Task: estimate the r²SCAN result for YbFeSiO5 [P-1].
Answer: cell volume V (16 atoms) 176.5 Å³

Task: estimate the vdW-DF result for Ag12Bi3Sn [P4/mmm].
Answer: cell volume V 358.4 Å³ and number of atoms in the cell 16

Q: What does r²SCAN give for SrSnNbN3 [P21/c]?
A: The cell volume V is 393.1 Å³ and the number of formula units Z is 4.

Q: What does MACE-MPA-0 (machine-learned potential) give for α-quartz germanium(IV) oxide?
A: The cell volume V is 129.3 Å³ and the number of formula units Z is 3.

Q: What does MACE-MPA-0 (machine-learned potential) give for TiVWGe6 [P2]?
A: The cell volume V is 138.1 Å³, the number of atoms in the cell is 9 and the volume per atom is 15.34 Å³.

Task: estimate the r²SCAN result for TiPtAu [P4/nmm].
Answer: cell volume V 97.09 Å³ and number of formula units Z 2

Q: What does PBEsol give for HfWC [Pnma]?
A: The cell volume V is 164.9 Å³ and the number of formula units Z is 4.

Q: What does PBEsol give for SmPtSi [I41md]?
A: The cell volume V (Z = 4) is 247.9 Å³.